DFT-PBEsol predicts that trigonal VTaNbN3 in No. 156 (at 6 GPa) has a calculated bandgap of 0.0 eV.
DFT-HSE06 gives CaGd2O4 in Fd-3m an ε∞ of 3.42, a refractive index of 1.85, a double refraction of 0.000, a normal-incidence reflectivity from ε∞ of 0.089 and a high-frequency polarizability α∞ of 12.3 Å³ per formula unit.
r2SCAN+rVV10 predicts that a neutral Zn vacancy in Ba2ZnAs2 in Ibam (Zn-rich) has a formation energy of the unrelaxed defect of 2.26 eV and a Δμ_tot of 0.0 μB.
r2SCAN+rVV10 predicts that α-Ga (001) on an orthorhombic AlGaN2 (100) [wurtzite (11-20)] substrate (remark: this method failed a lab check: work of separation) has an interfacial work of separation of 1.53 J m-2.
DFT-r2SCAN gives Ca4TiN4 in P-1 a square root of the per-axis mean-square displacement (MSD) of Ca at 0 K of 0.048 Å, a square root of the per-axis mean-square displacement (MSD) of Ti at 0 K of 0.037 Å and a square root of the per-axis mean-square displacement (MSD) of N at 0 K of 0.060 Å.
r2SCAN's bands fitted to HSE06's (with spin-orbit coupling) predicts that In4Se3S in P63mc has a SOC-included HSE06 gap of the input bands of 1.25 eV.
DFT-r2SCAN predicts that Sc4InC2As in P-6m2 has an average Bader charge of Sc of 1.67 e, an average Bader charge of In of -1.03 e, an average Bader charge of C of -2.21 e and an average Bader charge of As of -1.23 e.
DFT-r2SCAN gives YAuAl3 in Pnma an interband imaginary permittivity ε″ at 0.5 eV of 42, an interband imaginary permittivity ε″ at 0.75 eV of 39, an interband imaginary permittivity ε″ at 1 eV of 36, an interband imaginary permittivity ε″ at 1.25 eV of 32, an interband imaginary permittivity ε″ at 1.5 eV of 28 and an interband imaginary permittivity ε″ at 2 eV of 28.
r2SCAN shifted to the HSE06 gap predicts that monoclinic KErP4O12 in No. 4 has a long-wavelength refractive index of 1.60, an ε∞ of 2.57, an index of refraction at 589 nm of 1.61, an optical anisotropy Δn in the long-wavelength limit of 0.007, a birefringence at 589 nm of 0.008 and a Vd of 82.
DFT-r2SCAN predicts that orthorhombic Pd8AlSb2 in No. 71 has an unscreened Drude plasma frequency ħω_p of 4.55 eV, a lowest of the three principal unscreened plasma energies of 3.87 eV, a plasmonic figure of merit −ε′/ε″ at 633 nm of 0.36, a solar absorptance of an opaque sample of 37 %, a daylight transmission at 10 nm thickness of 26 % and a width of the photon-energy range with hyperbolic dispersion of 0.00 eV.
r2SCAN+rVV10 gives hexagonal BaSnSb in No. 187 an unscreened Drude plasma frequency ħω_p of 4.05 eV, a lowest-energy plasmon of 10.75 eV, a solar absorptance of an opaque sample of 50 %, a width of the photon-energy range with hyperbolic dispersion of 0.00 eV and a ⟨ε2^inter⟩ (800–2500 nm) of 16.
DFT-HSE06 gives ScMo2O6 in P42/mnm a calculated bandgap of 0.0 eV.
r2SCAN+DMFT at 600 K with a fixed double counting, paramagnetic, with an assumed rate for phonons gives MnNiSi in Pnma an electrical resistivity ρ of the paramagnetic phase at 600 K from DMFT of 200 μΩ-cm and a thermopower S (DMFT, PM phase, 600 K) of 2 uV/K.
HSE06+SOC gives p-type conduction in rhombohedral Ca3SiO5 a maximum S²σ/τ at room temperature of 8.1 ×10¹⁰ W/(m K² s), a maximum S²σ/τ at 600 K of 9.7 ×10¹⁰ W/(m K² s) and a maximum S²σ/τ at 900 K of 11 ×10¹⁰ W/(m K² s).
DFT-r2SCAN gives monoclinic AuSnAs2 in No. 12 an occupation n_4s per As atom of 1.7, a mean energy of the filled arsenic 4s states measured from the Fermi level of -11.29 eV, an occupation n_4p per As atom of 3.3 and a mean energy of the filled arsenic 4p states measured from the Fermi level of -3.99 eV.
DFT-r2SCAN predicts that Ba3BiO in Pm-3m has an EPC constant λ of 0.40, a share of the total EPC constant due to the three lowest-frequency phonon branches of 16 %, a SC transition temperature (Tc) of 0.19 K, a superconducting Tc from anisotropic theory of 0.21 K, a superconducting transition temperature from the McMillan formula of 0.22 K and an Allen–Dynes Tc of 0.22 K.